{"compound": "LiPO2", "space_group": "P21/m", "method": "rev-vdW-DF2", "cell volume [Å³]": 93.28, "number of atoms in the cell": 8}
{"compound": "CoPtCu", "space_group": "I4mm", "method": "PET-OMat-S (machine-learned potential)", "conventional cell volume (6 atoms) [Å³]": 77.73}
{"compound": "MgZnSe2", "space_group": "P4/mmm", "method": "PET-OMat-S (machine-learned potential)", "unit cell volume [Å³]": 80.71, "number of formula units Z": 1, "volume per atom [Å³]": 20.18}
{"compound": "Sb2SSeTe", "space_group": "P21/m", "method": "r2SCAN+D3(BJ)", "unit cell volume (Z = 2) [Å³]": 287.5, "volume per atom [Å³]": 28.75}
{"compound": "Hf5Sn3", "space_group": "P6_3/mcm", "method": "vdW-DF2", "cell volume [Å³]": 374.6, "number of atoms in the cell": 16}
{"compound": "Mg5NiMnO8", "space_group": "Immm", "method": "DFT-PBE", "cell volume (30 atoms) [Å³]": 292.8}
{"compound": "Ta5CN4", "space_group": "R-3m", "method": "MACE-MPA-0 (machine-learned potential)", "cell volume (hexagonal axes, 30 atoms) [Å³]": 331.4}
{"compound": "CoAuSn", "space_group": "I4/mmm", "method": "AM05", "unit cell volume [Å³]": 199.8, "number of formula units Z": 4}
{"compound": "RbAu", "space_group": "Fm-3m", "method": "r2SCAN+rVV10", "cell volume [Å³]": 320.6, "number of formula units Z": 4}
{"compound": "Cs2ZrWCl6", "space_group": "P-3m1", "method": "optB88-vdW", "cell volume (Z = 1) [Å³]": 272.5, "volume per atom [Å³]": 27.25}
{"compound": "BeZnS2", "space_group": "P-4m2", "method": "DFT (LDA)", "volume of the conventional unit cell [Å³]": 64.42, "number of atoms in the cell": 4}
{"compound": "Co2SiB2", "space_group": "Cmmm", "method": "DFT-r2SCAN", "cell volume [Å³]": 83.80, "number of formula units Z": 2}
{"compound": "Ag2InGaSeTe3", "space_group": "P1", "method": "DFT-r2SCAN", "volume of the unit cell [Å³]": 246.3, "number of formula units Z": 1, "volume per atom [Å³]": 30.79}
{"compound": "MoRu7", "space_group": "P-6m2", "method": "PET-MAD-S 1.6 (machine-learned potential)", "volume of the unit cell (Z = 1) [Å³]": 110.2, "volume per atom [Å³]": 13.78}
{"compound": "Mg4TeSe3", "space_group": "Pm-3m", "method": "mBEEF", "unit cell volume [Å³]": 174.3, "number of formula units Z": 1}
{"compound": "In2AlSb3", "space_group": "Imm2", "method": "vdW-DF3-opt2", "conventional cell volume (12 atoms) [Å³]": 399.7}